DFT results

Formula, Space group, Functional, Electronic DOS at the Fermi energy [per eV per atom]
ZrPd5Al, "P4/mmm, no. 123", r2SCAN, 0.16
NaNiUSe3, "Cmcm, no. 63", r2SCAN, 0.36
YFePdSi2, "I-4m2, no. 119", r2SCAN, 0.63
CaLaMn2O6, "Pmn2_1, no. 31", r2SCAN+U, 0.13
Cu4NiSe4, "I-42m, no. 121", r2SCAN, 0.59
Ca2Au6Zn9, "P6/mmm, no. 191", r2SCAN, 0.37
TiTa2Nb2B6, "Cmmm, no. 65", r2SCAN, 0.20
Ti5C3As2, "R-3m, no. 166", r2SCAN, 0.60
Sr3Ga2Si3, "Cmcm, no. 63", r2SCAN, 0.44
TiPd3Cu, Cmcm, r2SCAN, 0.40
TiV2Sn, Ama2, r2SCAN, 0.76
KNa4Cu3F12, "Im-3, no. 204", r2SCAN, 0.76
Pt2IrTe6, C2/m, r2SCAN+rVV10, 0.33
SrRhIrSi2, "I-4m2, no. 119", r2SCAN, 0.24
Cu2SnTe4, "I-42m, no. 121", r2SCAN+rVV10, 0.55
La2NiGe3, Fmmm, r2SCAN, 0.52
CaPdSn4, "Cmmm, no. 65", r2SCAN, 0.37
CaLa2Cu, "P4mm, no. 99", r2SCAN, 1.04
LaZn6Ga2, "P4/mmm, no. 123", r2SCAN, 0.24
NbCuZn11, C2/m, r2SCAN, 0.24
ScTi2Ir2, "Cmcm, no. 63", r2SCAN, 0.55
Sc6Si2SbSe3, "C2/m, no. 12", r2SCAN, 0.22
Ti2PdZn5, "I4/mmm, no. 139", r2SCAN, 0.34
La2Rh3, Fdd2, r2SCAN, 0.97
Mg4Au5Al, "P4/mmm, no. 123", r2SCAN, 0.25
ZrCrNi4, "F-43m, no. 216", r2SCAN, 0.67
YScRh4Ga2, "P4/mmm, no. 123", r2SCAN, 0.15
LaIr3B2, "P6/mmm, no. 191", r2SCAN, 0.31
TiNb4Te8, P63/mmc, r2SCAN+rVV10, 0.35
HfMn5Al7, "Imm2, no. 44", r2SCAN, 0.53
Zr3RhAl3Si2, "P-62m, no. 189", r2SCAN, 0.58
Cu3V4Se8, "Cm, no. 8", r2SCAN, 0.20